First-principles data

formula; space group; functional; remark; margin for making oxygen at pH 7 by HSE06 [eV]
Cd1 Rb2 Sn1 Te4(110) surface; I4̄2m; band alignment (HSE06, as a correction to r2SCAN+rVV10); about 2.1 eV more on a face of like energy; -1.68